Calculated properties

Calculations on amorphous 70.1SiO2·19.5K2O·5.2B2O3·5.2Na2O with r²SCAN+rVV10 (remark: a learned potential made the glass) yield a longitudinal acoustic (LA) sound velocity v_LA of 4.08 km/s and a transverse elastic wave velocity of 2.41 km/s.
With r²SCAN+rVV10, we obtain for amorphous 32.6B2O3·31.9ZnO·12.3Al2O3·23.2CaO (remark: a learned potential made the glass) a longitudinal acoustic (LA) sound velocity v_LA of 5.56 km/s and a transverse elastic wave velocity of 2.90 km/s.